DFT results

BaGeHSi [P4/nmm, No. 129] | r2SCAN meta-GGA | mean atomic volume 21.5 A^3/atom
ordered Ge0.75Si0.25 [P3m1, No. 156], P at the Si position (PSi) (site 2 of 2), x_P = 12.5% | r2SCAN meta-GGA | a-axis lattice constant 3.968 angstrom | unit-cell parameter c 12.94 angstrom | mean dopant-site bond length (CN = 4) 2.427 angstrom | relative change in mean atomic volume 0.233 %
Ni2MnO4 [Cmmm], transition: Curie | r²SCAN+U fit to orders | Curie–Weiss temperature ΘCW from exchange parameters fitted to magnetic orderings -212 K
Al5PtW2 [P4/mmm, No. 123] | DFT (PBEsol) | mean atomic volume 15.0 A^3/atom